Computed values

| crystal | case | functional | remark | result |
|---|---|---|---|---|
| Si_Ga at the ZrB2(0001)/GaN(0001) interface | 0.71×10¹⁴ per cm² | r2SCAN | the reference site may not be converged; an idealized interface; this method failed its lab check on Si and Ge | interfacial segregation energy relative to bulk GaN -0.99 eV |
| Y impurity at the Mo site of the MoSi2(110)/Si(001) heterointerface | 1.12×10¹⁴ per cm² | r2SCAN | another sort of site lies lower; an idealized interface; this method failed its lab check | interfacial segregation energy relative to bulk MoSi2 -2.50 eV; ΔΦBn (doped − undoped) -0.16 eV |
| Cu as an interstitial at the interface of C54-TiSi2(111) on Si(001) | 0.56×10¹⁴ per cm² | r2SCAN | another sort of site lies lower; an idealized interface; this method failed its lab check | dopant segregation energy (interface minus Si bulk) -1.65 eV; interface segregation energy relative to bulk C54-TiSi2 -1.65 eV; ΔΦBn (doped − undoped) 0.05 eV |
| F as an interstitial at the interface of TiC(111) on 4H-SiC(000-1) | 3.05×10¹⁴ per cm² | r2SCAN | the reference site may not be converged; a lone dopant may differ; an idealized interface; this method failed its lab check on Si and Ge | segregation energy E_seg referenced to 4H-SiC bulk (negative = favors interface) -1.76 eV; interfacial segregation energy relative to bulk TiC -0.14 eV; impurity energy difference between bulk TiC and bulk 4H-SiC, E(TiC) − E(4H-SiC) -1.62 eV |
| Ge_Si at the GaP/Si(001) heterointerface | 1.69×10¹⁴ per cm² | HSE06 | - | dopant segregation energy (interface minus Si bulk) -0.03 eV; shift in band alignment of GaP with respect to silicon -0.01 eV |
| Ge/Si0.25Ge0.75(001) heterojunction with an interfacial Ge or Si atom replaced by Ga | 0.79×10¹⁴ per cm² | r2SCAN | the alloy is an ordered stand-in | interfacial segregation energy relative to bulk Si0.25Ge0.75 -0.10 eV; dopant segregation energy (interface minus Ge bulk) 0.03 eV |
| substitutional Er on the Ti site at the C49-TiSi2(010)/Si0.5Ge0.5(001) interface | 1.62×10¹⁴ per cm² | r2SCAN | an idealized interface; this method failed its lab check | segregation energy from bulk C49-TiSi2 -1.23 eV; ΔΦBn (doped − undoped) -0.07 eV |